Simulation summary

formula & symmetry & system & method & unrelaxed defect formation energy [eV] & total magnetic moment change ΔM [μB] \\
\hline
LaCo2AsN & Cmcm & neutral La vacancy, La-rich & r2SCAN & 5.27 & 0.0 \\